When KMo3S3 (space group P63/m) is calculated with r²SCAN+rVV10, the net magnetic moment is 0.00 μB per formula unit.
When MnFeNi6 (space group P4/mmm) is calculated with DFT-r2SCAN, the net magnetic moment is 10.58 μB per formula unit.
When SrMg3GeN4 (space group I41/a) is calculated with DFT-HSE06, the net magnetic moment is 0.00 μB per formula unit.
When Sc₃AlO₆ (space group R3) is calculated with DFT-r2SCAN, the net magnetic moment is 0.00 μB per formula unit.
When Ca₃Mg₄Si₄ (space group I4/mmm) is calculated with DFT-r2SCAN, the net magnetic moment is 0.00 μB per formula unit.
We ran revPBE on PtFe₃ (space group P4/mmm) and found that its net magnetic moment is 8.67 μB per formula unit.
When Lu2WO6 (space group Fddd) is calculated with DFT-r2SCAN, the net magnetic moment is 0.00 μB per formula unit.
We ran DFT-r2SCAN on Ca₂PdAu (space group P4/mmm) and found that its net magnetic moment is 0.00 μB per formula unit.
We ran PBEsol+SOC on CdRhF₆ (space group R3̄) and found that its net magnetic moment is 0.93 μB per formula unit.
We ran r²SCANh on Th₃AsN₃ (space group P4₂/mnm) and found that its net magnetic moment is 0.00 μB per formula unit.
When Sc₂Fe₂Al (space group Immm) is calculated with PBEsol+SOC (remark: other calculations of this phase find no net moment), the net magnetic moment is 1.81 μB per formula unit.
We ran DFT-r2SCAN on LiTa₃O₈ (space group C2/c) and found that its net magnetic moment is 0.00 μB per formula unit.
When Cs₂Fe₃As₄ (space group Ibam) is calculated with DFT-r2SCAN, the net magnetic moment is 0.00 μB per formula unit.
When CsCoFeO4 (space group R3) is calculated with DFT-HSE06, the net magnetic moment is 0.00 μB per formula unit.
When ZrTa₂SnN (space group P4/nmm) is calculated with DFT-r2SCAN, the net magnetic moment is 0.00 μB per formula unit.
We ran DFT-r2SCAN on AlTa₃N₄ (space group Pm3̄m) and found that its net magnetic moment is 0.00 μB per formula unit.
When K₂Ca₄USi₄O₁₆ (space group P1̄) is calculated with DFT-r2SCAN, the net magnetic moment is 0.00 μB per formula unit.
We ran DFT-HSE06 on MnCo₃ (space group I4/mmm) and found that its net magnetic moment is 9.20 μB per formula unit.
When Fe₁₂NiPd₃ (space group Pm3̄m) is calculated with DFT-HSE06 (remark: another spin order may be lower), the net magnetic moment is 39.61 μB per formula unit.
When K₂PbW₂O₈ (space group R3̄m) is calculated with r²SCAN+rVV10, the net magnetic moment is 0.00 μB per formula unit.
When La₂Mn₂O₃Se₂ (space group I4/mmm) is calculated with DFT-r2SCAN, the net magnetic moment is 0.00 μB per formula unit.
When MnSc₂O₄ (space group Fd3̄m) is calculated with DFT-r2SCAN, the net magnetic moment is 0.00 μB per formula unit.
When Cs₆Mn₂O₅ (space group P4₂/mnm) is calculated with PBE+U, the net magnetic moment is 0.00 μB per formula unit.
We ran DFT-r2SCAN on NaAuIn3Bi (space group Cmcm) and found that its net magnetic moment is 0.00 μB per formula unit.